DFT results

## Zn2Mn6CN (space group P4/mmm)
r²SCAN results
remark: the magnetic order is undecided
net moment m per formula unit: 5.85 μB

## BiPbBaSb (space group Pmmm)
r2SCAN+rVV10 results
net moment m per formula unit: 0.00 μB

## Ga3Hf6Na2N4 (space group P3m1)
r2SCAN+rVV10 results
remark: the magnetic order is undecided
net moment m per formula unit: 0.92 μB

## Mn6Cu3Ga (space group C2)
r²SCAN results
net moment m per formula unit: 3.83 μB

## HoB4 (space group P4/mbm)
r²SCAN results
remark: 4f moments left out
net moment m per formula unit: 0.00 μB

## CuO (space group P42/m)
PBE results
net moment m per formula unit: 0.09 μB

## SnMn3 (space group P4mm)
PBEsol results
net moment m per formula unit: 0.00 μB

## BaRhTeO6 (space group P312)
HSE06 results
remark: other calculations of this phase find no net moment
net moment m per formula unit: 1.00 μB

## CeCu2Ge2 (space group I4/mmm)
r²SCAN results
remark: other calculations of this phase find no net moment
net moment m per formula unit: 0.89 μB

## PdMg4Ca7O12 (space group P3m1)
PBE0 results
net moment m per formula unit: 0.00 μB

## YOF (space group P-3m1)
r2SCAN+rVV10 results
net moment m per formula unit: 0.00 μB

## InCo2Mg6 (space group Immm)
r²SCAN results
net moment m per formula unit: 2.48 μB

## SrSO4 (space group Cmcm)
HSEsol results
net moment m per formula unit: 0.00 μB

## Ni4Co4N (space group I4/mmm)
PBEsol+SOC results
remark: another spin order may be lower
net moment m per formula unit: 7.29 μB

## Sn3NiMn2 (space group Cmmm)
PBEsol+SOC results
remark: other calculations of this phase find no net moment
net moment m per formula unit: 5.17 μB

## Ru2Ti (space group Cm)
r²SCAN results
net moment m per formula unit: 0.00 μB

## In3NiCo2 (space group P4/mmm)
LDA results
remark: another spin order may be lower
net moment m per formula unit: 0.90 μB

## Pt9Fe2Sc (space group P4/mmm)
r²SCAN results
net moment m per formula unit: 0.00 μB

## Ca3YbN (space group R3m)
r²SCAN results
net moment m per formula unit: 0.00 μB

## Ni4CoFe2 (space group I4/mmm)
PBEsol results
remark: doubtful: a reported test of magnetic order or of stability may not show what is said of it; another spin order may be lower
net moment m per formula unit: 8.80 μB

## Re2Sc5C7 (space group Cmmm)
r²SCAN results
net moment m per formula unit: 0.00 μB

## Fe8MnZn3O16 (space group P-4m2)
r2SCAN+U results
net moment m per formula unit: 0.00 μB

## GaAgCa2 (space group Amm2)
r²SCAN results
net moment m per formula unit: 0.00 μB

## AlBeAgTe3 (space group P21)
HSE06 results
net moment m per formula unit: 0.00 μB

## CsTlHgF6 (space group P312)
r2SCAN+rVV10 results
net moment m per formula unit: 0.00 μB

## HfMnNaF7 (space group Cmcm)
PBE+U results
remark: another spin order may be lower
net moment m per formula unit: 5.0 μB

## Ta2PbO6 (space group P4/mmm)
r²SCAN results
net moment m per formula unit: 0.00 μB

## ThOBr (space group R-3m)
r2SCAN+rVV10 results
net moment m per formula unit: 0.00 μB

## Cu6ZnSn (space group Fm-3m)
r²SCAN results
net moment m per formula unit: 0.00 μB

## Ga9Mn3Y (space group C2/m)
HISS results
remark: another spin order may be lower
net moment m per formula unit: 9.62 μB

## double perovskite MoZnSr2O6 (space group I4/m)
r2SCAN+rVV10 results
net moment m per formula unit: 0.00 μB

## Tl2Ag2USe4 (space group C2/m)
r²SCAN results
remark: other calculations of this phase find no net moment
net moment m per formula unit: 2.00 μB